Calculated properties

α-BiLi; PBEsol; volume of the unit cell 45.97 Å³; number of atoms in the cell 2
Ni6VNb (P-6m2, No. 187); r2SCAN; conventional cell volume (Z = 1) 91.78 Å³
Al4Zr2C5 (R-3m, No. 166); r2SCAN; cell volume V (hexagonal axes, Z = 3) 396.7 Å³; volume per atom 12.02 Å³
PbTiBa2O6 (P4/mmm, No. 123); MACE-MPA-0 (machine-learned potential); unit-cell volume 146.8 Å³; number of formula units Z 1; volume per atom 14.68 Å³
rock-salt ScN; PBE; cell volume 91.49 Å³; number of formula units Z 4
Pd4LuLaBa2P4 (C2/m, No. 12); HSE06; unit cell volume (24 atoms) 523.8 Å³
Li3YI6 (C2/m); r2SCAN+rVV10; unit-cell volume (20 atoms) 662.8 Å³
Ga4Zn6Cu5Li5 (I-4, No. 82); r2SCAN; volume of the unit cell 517.2 Å³; number of formula units Z 2; volume per atom 12.93 Å³